Computed values

r²SCAN+rVV10 gives I2NbO in C2 a second-order elastic constant C46 of -2.3 GPa. r²SCAN gives indium iridium oxide (InIrO4) in I41md a second-order elastic constant C11 of 393 GPa, a second-order elastic constant C12 of 38.1 GPa, a second-order elastic constant C13 of 154 GPa, a second-order elastic constant C33 of 399 GPa and a second-order elastic constant C44 of 85.3 GPa. r²SCAN gives hafnium fluoride (HfF4) in P21/c a second-order elastic constant C46 of 7.6 GPa. r²SCAN gives manganese iron boride (MnFeB) in Cmcm a second-order elastic constant C44 of 133 GPa, a second-order elastic constant C55 of 171 GPa and a second-order elastic constant C66 of 126 GPa. r²SCAN+U gives niobium vanadium oxide (NbVO4) in P21/c a second-order elastic constant C11 of 338 GPa, a second-order elastic constant C12 of 165 GPa, a second-order elastic constant C13 of 158 GPa, a second-order elastic constant C22 of 307 GPa, a second-order elastic constant C23 of 166 GPa and a second-order elastic constant C33 of 353 GPa. r²SCAN gives AgCuO2 in C2/m a second-order elastic constant C46 of -5.2 GPa. r²SCAN predicts that ClEuO3Ti in C2/m has a second-order elastic constant C44 of 32.5 GPa, a second-order elastic constant C55 of 43.8 GPa, a second-order elastic constant C66 of 37.8 GPa, a second-order elastic constant C15 of -20.5 GPa, a second-order elastic constant C25 of 3.0 GPa and a second-order elastic constant C35 of -6.0 GPa. r²SCAN gives titanium zinc carbide (Ti2ZnC) in R-3m a second-order elastic constant C11 of 293 GPa, a second-order elastic constant C12 of 83.6 GPa, a second-order elastic constant C13 of 59.3 GPa, a second-order elastic constant C33 of 216 GPa, a second-order elastic constant C44 of 39.2 GPa and a second-order elastic constant C14 of 56.1 GPa. r²SCAN gives La4Co2Ag in Cmcm a second-order elastic constant C11 of 66.0 GPa, a second-order elastic constant C12 of 34.9 GPa, a second-order elastic constant C13 of 30.1 GPa, a second-order elastic constant C22 of 52.3 GPa, a second-order elastic constant C23 of 33.2 GPa and a second-order elastic constant C33 of 69.8 GPa. r²SCAN+rVV10 gives C12H19Cl3O2 in P21 a second-order elastic constant C46 of 0.1 GPa. r²SCAN gives barium neodymium copper oxide (Ba2NdCu3O6) in P4/mmm a second-order elastic constant C11 of 220 GPa, a second-order elastic constant C12 of 102 GPa, a second-order elastic constant C13 of 54.3 GPa, a second-order elastic constant C33 of 128 GPa, a second-order elastic constant C44 of 27.5 GPa and a second-order elastic constant C66 of 80.0 GPa. r²SCAN predicts that CaZn2 intermetallic in Imma has a second-order elastic constant C44 of 24.3 GPa, a second-order elastic constant C55 of 33.7 GPa and a second-order elastic constant C66 of 18.0 GPa. r²SCAN predicts that Y2IrPdGa4 intermetallic in Amm2 has a second-order elastic constant C11 of 145 GPa, a second-order elastic constant C12 of 112 GPa, a second-order elastic constant C13 of 59.4 GPa, a second-order elastic constant C22 of 201 GPa, a second-order elastic constant C23 of 85.7 GPa and a second-order elastic constant C33 of 169 GPa. r²SCAN gives cobalt gold sulfide (CoAuS2) in P2/c a second-order elastic constant C44 of 56.4 GPa, a second-order elastic constant C55 of 32.6 GPa, a second-order elastic constant C66 of 40.3 GPa, a second-order elastic constant C15 of 18.9 GPa, a second-order elastic constant C25 of 5.5 GPa and a second-order elastic constant C35 of -10.1 GPa. r²SCAN+rVV10 predicts that RhSeF in C2/m has a second-order elastic constant C46 of -5.5 GPa. r²SCAN+rVV10 gives YTeI in Pmmn a second-order elastic constant C44 of 9.8 GPa, a second-order elastic constant C55 of 8.1 GPa and a second-order elastic constant C66 of 16.2 GPa. r²SCAN+rVV10 predicts that calcium cerium thorium phosphide (Ca2CeThP4) in P2/m has a second-order elastic constant C11 of 120 GPa, a second-order elastic constant C12 of 37.8 GPa, a second-order elastic constant C13 of 49.1 GPa, a second-order elastic constant C22 of 141 GPa, a second-order elastic constant C23 of 50.3 GPa and a second-order elastic constant C33 of 126 GPa. r²SCAN+rVV10 predicts that C17H19ClN2O3 in C2 has a second-order elastic constant C46 of -0.9 GPa. r²SCAN gives Ba3In4Sn4 in Immm (remark: elastically unstable) a second-order elastic constant C11 of 59.6 GPa, a second-order elastic constant C12 of 31.2 GPa, a second-order elastic constant C13 of 24.1 GPa, a second-order elastic constant C22 of 51.2 GPa, a second-order elastic constant C23 of 23.6 GPa and a second-order elastic constant C33 of 60.4 GPa. r²SCAN predicts that CuIn4 intermetallic in P4/mmm has a second-order elastic constant C11 of 89.9 GPa, a second-order elastic constant C12 of 34.4 GPa, a second-order elastic constant C13 of 32.0 GPa, a second-order elastic constant C33 of 111 GPa, a second-order elastic constant C44 of 7.4 GPa and a second-order elastic constant C66 of 33.0 GPa. r²SCAN gives ScNbSn in P4/nmm (remark: elastically unstable) a second-order elastic constant C11 of 104 GPa, a second-order elastic constant C12 of 130 GPa, a second-order elastic constant C13 of 70.9 GPa, a second-order elastic constant C33 of 187 GPa, a second-order elastic constant C44 of 41.6 GPa and a second-order elastic constant C66 of 98.7 GPa. r²SCAN+U gives Ruddlesden-Popper CoLa2O4 in I4/mmm a second-order elastic constant C11 of 275 GPa, a second-order elastic constant C12 of 71.1 GPa, a second-order elastic constant C13 of 102 GPa, a second-order elastic constant C33 of 282 GPa, a second-order elastic constant C44 of 60.7 GPa and a second-order elastic constant C66 of 60.4 GPa. r²SCAN+rVV10 predicts that C6H8MnN8O4 in Pnnm (remark: elastically unstable) has a second-order elastic constant C11 of 78.7 GPa, a second-order elastic constant C12 of 6.6 GPa, a second-order elastic constant C13 of 3.6 GPa, a second-order elastic constant C22 of 39.3 GPa, a second-order elastic constant C23 of 22.1 GPa and a second-order elastic constant C33 of 15.1 GPa. r²SCAN+rVV10 predicts that neodymium telluride (Nd2Te3) in Pnma has a second-order elastic constant C11 of 103 GPa, a second-order elastic constant C12 of 36.4 GPa, a second-order elastic constant C13 of 39.9 GPa, a second-order elastic constant C22 of 93.6 GPa, a second-order elastic constant C23 of 37.8 GPa and a second-order elastic constant C33 of 74.7 GPa.